Computed values

Compound; Symmetry; Case; Theory; Remark; Result
NiBiAtO6; P-31c, #163; -; r2SCAN+U; -; "electrons per atom (filled shells, Bi 6s) 1.8; band centre from the valence band top (filled shells, Bi 6s) -8.50 eV; electrons per atom (filled shells, Bi 6p) 1.1; band centre from the valence band top (filled shells, Bi 6p) -4.46 eV; electrons per atom (filled shells, Ni 3d) 8.2; band centre from the valence band top (filled shells, Ni 3d) -2.98 eV"
CuPd3Fe2; P4/mmm, #123; -; r2SCAN; -; "reflectance (450 nm) 60 %; reflectance (550 nm) 60 %; reflectance (633 nm) 63 %; reflectance (650 nm) 62 %"
InLi4AsO6; C2, #5; vacancy on the In sublattice; r2SCAN with HSE06 band edges; further charges may be stable; "unpaired electrons (charge +2) 1; unpaired electrons (charge +1) 0.00; unpaired electrons (charge -2) 1; unpaired electrons (charge -3) 0.00"
PbMn(PO4)2; C2/m; -; r2SCAN+U; -; distance to the next valence band of its spin 0.03 eV